Simulation summary

Formula; Space group; System; Method; Remark; Result
AgCuAl2Te4; I-4, tetragonal; Cu on the Ag site, under the most favorable growth conditions for the defect; r²SCAN+rVV10 with HSE06 band edges; -; E_form at the VBM (q = 0) -0.01 eV
Y2Se3; Fddd, orthorhombic; substitutional F impurity at the Se site, lattice site 32h, frac. coords 0.12 0.37 0.21, in the growth limit where the defect forms most readily; r²SCAN+rVV10 with HSE06 band edges; -; "E_form at the VBM (q = +1) -0.52 eV; E_form at the VBM (q = 0) 1.53 eV"
Tb3ONSe2; C2/m, monoclinic; substitutional Zr impurity at the Tb site, 4i site at (0.39, 0, 0.06), under the growth conditions most favorable for the defect; r²SCAN with HSE06 band edges; further charges may be stable; E_form at the VBM (q = +1) -1.33 eV
AgMg2InSe4; Cm, monoclinic; Ag vacancy defect, under the most favorable growth conditions for the defect; r²SCAN+rVV10 with HSE06 band edges; -; "E_form at the VBM (q = 0) 0.96 eV; E_form at the VBM (q = -1) 1.08 eV"
wolframite-type ScTaO4; -; Ta self-interstitial, under the most favorable growth conditions for the defect; r²SCAN with HSE06 band edges; -; "E_form at the VBM (q = -1) 8.68 eV; E_form at the VBM (q = -2) 13.91 eV; E_form at the VBM (q = -3) 19.26 eV"
ZnGaAlO4; Imma; Ga on Al's site, in the growth that favours it most; r²SCAN with HSE06 band edges; -; E_form at the VBM (q = 0) 0.08 eV
TlPt2Se3; P-3m1, trigonal; substitutional P impurity at the Se site, under the most favorable growth conditions for the defect; r²SCAN with HSE06 band edges; -; "E_form at the VBM (q = +1) 0.92 eV; E_form at the VBM (q = 0) 0.98 eV; E_form at the VBM (q = -1) 1.37 eV"
Ge5Si11; Cm; Ga on Ge's site, site 2a at 0.87 0 0.06, in the growth that favours it most; r²SCAN with HSE06 band edges; -; "E_form at the VBM (q = 0) 0.70 eV; E_form at the VBM (q = -1) 0.72 eV"
BaTi2O5; Pnma, orthorhombic; substitutional Cl impurity at the O site, growth environment most conducive to this defect, lattice site 4c (0.1, 0.25, 0.92); r²SCAN with HSE06 band edges; further charges may be stable; E_form at the VBM (q = +1) -2.31 eV
YCo3O6; C2/m, monoclinic; Co on the Y site, μi fixed by the host's decomposition phases; r²SCAN with HSE06 band edges; further charges may be stable; "E_form at the VBM (q = +1) 2.56 eV; E_form at the VBM (q = -1) 3.48 eV; E_form at the VBM (q = -2) 7.20 eV"
GaAl4Sb5; Imm2; Ga on Al's site, site 4d at 0 0.4 0.0, in the growth that favours it most; r²SCAN+rVV10 with HSE06 band edges; -; E_form at the VBM (q = 0) 0.00 eV
GaVO4; Cmcm, orthorhombic; vanadium self-interstitial, under the most favorable growth conditions for the defect; r²SCAN with HSE06 band edges; -; "E_form at the VBM (q = +5) -8.34 eV; E_form at the VBM (q = +4) -7.57 eV; E_form at the VBM (q = +1) -0.73 eV"
wurtzite InN; P63mc; In vacancy, in equilibrium with the phases into which the crystal would decompose; r²SCAN with HSE06 band edges; -; "E_form at the VBM (q = +2) 3.63 eV; E_form at the VBM (q = +1) 4.21 eV; E_form at the VBM (q = 0) 4.88 eV"
SrCa2P2; P-3m1; Nd on Ca's site, in the growth that favours it most; r²SCAN+rVV10 with HSE06 band edges; further charges may be stable; "E_form at the VBM (q = +1) -1.13 eV; E_form at the VBM (q = -1) 3.59 eV"
SrWON2; P1, triclinic; substitutional C impurity at the O site, 1a site (0.25, 0.75, 0.27), in equilibrium with the host's decomposition products; r²SCAN with HSE06 band edges; -; "E_form at the VBM (q = 0) 4.20 eV; E_form at the VBM (q = -1) 5.05 eV; E_form at the VBM (q = -2) 5.96 eV"
ordered In0.25Ga0.75Se; P63mc, hexagonal; Se vacancy defect, 2b site (1/3, 2/3, 0.46), under the growth conditions most favorable for the defect; r²SCAN+rVV10 with HSE06 band edges; further charges may be stable; "E_form at the VBM (q = 0) 0.42 eV; E_form at the VBM (q = -1) 1.75 eV"
NaLi2CuBr4; I-42m, tetragonal; Na on the Cu site, μi fixed by the host's decomposition phases; r²SCAN+rVV10 with HSE06 band edges; -; E_form at the VBM (q = 0) 0.23 eV
Fr2ZrW3O12; C2; Zr vacancy, in the growth that favours it most; r²SCAN with HSE06 band edges; -; "E_form at the VBM (q = +3) 0.48 eV; E_form at the VBM (q = +2) 2.39 eV; E_form at the VBM (q = +1) 4.22 eV; E_form at the VBM (q = 0) 6.18 eV; E_form at the VBM (q = -1) 8.17 eV; E_form at the VBM (q = -4) 14.31 eV"
antifluorite Na2Se; -; substitutional O impurity at the Se site, under the most favorable growth conditions for the defect; r²SCAN+rVV10 with HSE06 band edges; -; "E_form at the VBM (q = +2) 0.79 eV; E_form at the VBM (q = +1) 0.34 eV; E_form at the VBM (q = 0) 0.94 eV"
AgGaSiS4; I-4, tetragonal; substitutional Al impurity at the Si site, under the most favorable growth conditions for the defect; r²SCAN with HSE06 band edges; further charges may be stable; "E_form at the VBM (q = +1) 1.42 eV; E_form at the VBM (q = 0) 1.01 eV; E_form at the VBM (q = -1) 1.67 eV"
2H-ZnS; -; substitutional F impurity at the S site, under the most favorable growth conditions for the defect; r²SCAN with HSE06 band edges; further charges may be stable; "E_form at the VBM (q = +1) -0.66 eV; E_form at the VBM (q = -1) 4.43 eV"
WSeS; P-6m2, hexagonal; W vacancy defect, 1d position, fractional coordinates 1/3, 2/3, 0.5, growth conditions that best promote this defect; r²SCAN+rVV10 with HSE06 band edges; -; "E_form at the VBM (q = +2) 3.88 eV; E_form at the VBM (q = +1) 3.36 eV; E_form at the VBM (q = 0) 3.52 eV; E_form at the VBM (q = -1) 4.30 eV; E_form at the VBM (q = -2) 5.55 eV; E_form at the VBM (q = -3) 7.38 eV"
Li3TlTiS4; P-43m, cubic; substitutional Co impurity at the Li site, under the most favorable growth conditions for the defect; r²SCAN+rVV10 with HSE06 band edges; further charges may be stable; "E_form at the VBM (q = +4) -1.08 eV; E_form at the VBM (q = +3) -0.52 eV; E_form at the VBM (q = +2) -1.28 eV; E_form at the VBM (q = +1) -1.44 eV; E_form at the VBM (q = 0) 0.44 eV; E_form at the VBM (q = -1) 3.85 eV"
In2SnO5; Cmcm, orthorhombic; Sn self-interstitial, under the most favorable growth conditions for the defect; r²SCAN with HSE06 band edges; -; "E_form at the VBM (q = +2) -3.94 eV; E_form at the VBM (q = +1) -1.13 eV; E_form at the VBM (q = 0) 1.76 eV"